Q: What does DFT (r2SCAN) give for cubic pyrochlore Ca2Os2O7?
A: The volume of the unit cell is 1083 Å³ and the number of atoms in the cell is 88.

Task: estimate the r²SCAN+D3(BJ) result for ZnAlInTiO6 (R3).
Answer: volume of the unit cell (hexagonal axes) 310.9 Å³, number of atoms in the cell 30 and volume per atom 10.36 Å³

Q: What does DFT (r2SCAN) give for Ti9InGa2 (P4/mmm)?
A: The volume of the unit cell (12 atoms) is 202.0 Å³.

Q: What does SevenNet-l3i5 (machine-learned potential) give for Sc4BBi2 (I4/mmm, tetragonal)?
A: The volume of the unit cell (Z = 2) is 326.5 Å³.

Q: What does DFT (r2SCAN) give for NaCa4B3N6 (R-3m, rhombohedral)?
A: The volume of the unit cell (hexagonal axes, Z = 3) is 587.6 Å³ and the volume per atom is 13.99 Å³.

Task: estimate the DFT (r2SCAN) result for half-Heusler MgPtSb (F-43m).
Answer: volume of the unit cell 249.2 Å³ and number of atoms in the cell 12

Task: estimate the hybrid DFT (HSE06) result for lithium hydrogen fluoride (Pmn2_1, orthorhombic).
Answer: volume of the unit cell 78.88 Å³ and number of atoms in the cell 8

Q: What does DFT (r2SCAN) give for VO2 (I41/amd)?
A: The volume of the unit cell is 129.2 Å³ and the number of atoms in the cell is 12.

Q: What does DFT (r2SCAN) give for BaSiBi (P6_3/mmc, hexagonal)?
A: The volume of the unit cell (Z = 4) is 409.4 Å³.

Q: What does r²SCAN+rVV10 give for CuCo4Pd2Te12 (Cm, monoclinic)?
A: The volume of the unit cell is 847.0 Å³ and the number of atoms in the cell is 38.

Q: What does EAM (force field) give for TiAl4 (Immm) (remark: doubtful: it relaxed to a cell whose proportions differ from the given one's by over 8%)?
A: The volume of the unit cell (Z = 2) is 164.5 Å³.

Task: estimate the DFT (r2SCAN) result for Nb2AlC (R3m, rhombohedral).
Answer: volume of the unit cell (hexagonal axes) 174.6 Å³ and number of atoms in the cell 12